Simulation summary

| compound | space group | functional | bulk elastic modulus [GPa] |
|---|---|---|---|
| Ag2NiF4 | Pbam, no. 55 | r2SCAN+U | 74 |